Computed values

- Mg₂MnSe₃ (space group Imm2, #44): HSE12 (remark: not the ground state) net magnetic moment 5.00 μB/formula unit
- K7NaCa8Bi8Cl48 (space group P-3): HSEsol net magnetic moment 0.00 μB/formula unit
- Sc₄RuCu₃ (space group Im-3m, #229): DFT (r2SCAN) net magnetic moment 0.00 μB/formula unit
- WTiV2O8 (space group Pm): RPBE (remark: another spin order may be lower) net magnetic moment 3.31 μB/formula unit
- K2MnP2O7 (space group P-421m): r2SCAN+U net magnetic moment 0.00 μB/formula unit
- TlFe₂PdBr₈ (space group Cm, #8): r2SCAN+U+rVV10 net magnetic moment 7.00 μB/formula unit
- Cr2AlC MAX phase (space group P63/mmc): revPBE+D3 (remark: in its own antiferromagnetic order) net magnetic moment 0.00 μB/formula unit
- Zr₂V₃Ru (space group P6₃/mmc, #194): DFT (r2SCAN) net magnetic moment 0.00 μB/formula unit
- EuGa₂Se₄ (space group Fddd, #70): revPBE net magnetic moment 0.00 μB/formula unit
- Re2Ni2BeSi (space group Cmcm): DFT (r2SCAN) net magnetic moment 0.00 μB/formula unit
- Co₃Ni₄Pt₂ (space group C2/m, #12): DFT (r2SCAN) net magnetic moment 9.59 μB/formula unit
- Ir₇WN₁₆ (space group P1, #1): DFT (r2SCAN) net magnetic moment 2.00 μB/formula unit
- Mn2PtNi6 (space group C2/m): DFT (PBEsol) (remark: another spin order may be lower) net magnetic moment 9.39 μB/formula unit
- CsK₂Au₃Sb₂ (space group R-3m, #166): r2SCAN+rVV10 net magnetic moment 0.00 μB/formula unit
- Pt₂GaB₂ (space group P2₁, #4): DFT (r2SCAN) net magnetic moment 0.00 μB/formula unit
- Co₂NiSn (space group P4/mmm, #123): HSEsol (remark: another spin order may be lower) net magnetic moment 3.49 μB/formula unit